Ca3Mn2Cu2Sb4 (space group P-3m1) by r²SCAN => energy above the convex hull 1 meV/atom, crystal binding energy relative to isolated atoms 3.51 eV per atom, density of states at the Fermi level 0.03 per eV per atom, band-structure Sommerfeld coefficient γ_band 0.7 mJ/(mol K²), ρ_calc 5.17 g/cm3, SOC-corrected formation energy -0.721 eV per atom